DFT results

compound & symmetry & method & remark & result \\
\hline
Ga4Ta2Y & I4/mmm, tetragonal & r2SCAN & - & magnetic moment 0.00 μB per formula unit \\
GaPtSe & Pca21, orthorhombic & r2SCAN & - & net moment 0.00 μB/formula unit \\
CuV & Cmmm, orthorhombic & r2SCAN & - & total magnetic moment per formula unit 0.00 μB \\
MoO33Ta12 & C2, monoclinic & HSE06 & - & magnetic moment 0.00 μB per formula unit \\
Cs2F6Hf & P-3m1, trigonal & r2SCAN+rVV10 & - & magnetic moment 0.00 μB per formula unit \\
Sc3ZrC2NHF & R3m, rhombohedral & r2SCAN & - & magnetic moment 0.00 μB per formula unit \\
ScPdB3 & Cmcm & r2SCAN & - & net magnetic moment 0.00 μB/formula unit \\
Cl6NiTc & Fm-3m, cubic & r2SCAN+rVV10 & - & total spin moment per formula unit 5.00 μB \\
F9Fe2MnRb3 & P4/mmm, tetragonal & r2SCAN & another spin order may be lower & magnetic moment 5.01 μB per formula unit \\
Ge2RuY2 & C2/m, monoclinic & r2SCAN & the magnetic order is undecided & net magnetic moment 0.19 μB per formula unit \\
AsGeK & R3m, rhombohedral & r2SCAN+rVV10 & - & net magnetic moment 0.00 μB per formula unit \\
CuSO4·H2O & P-1, triclinic & PBE & - & total magnetic moment 0.00 μB per formula unit \\